Simulation summary

crystal	symmetry	system	theory	volume [Å³ per atom]
pyrochlore Er2V2O7	-	-	r²SCAN	11.1
Sr4SbBr5	C2/m	-	PBEsol	37.2
LaSc2NSe2	P-3m1	-	WC	18.5
ZnS2O7	P-1	-	r²SCAN	13.2
Si2SeS3	Cccm	-	r²SCAN+rVV10	25.2
BeGaBO4	R-3	-	r²SCAN	8.8
UAsP	P4/nmm	-	r²SCAN	20.6
MgSiAsP	I2_12_12_1	1 + 1 superlattice	r²SCAN	22.0
boron oxyfluoride	Pnma	-	r²SCAN	11.1
Rh2Se3	R-3	-	r²SCAN+rVV10	19.4
Sn3Ge2Si7	Cm	-1.2% uniaxial strain along [001]	PET-OMat-S (machine-learned potential)	24.1
ScAsTe	P4/nmm	-	HISS	22.0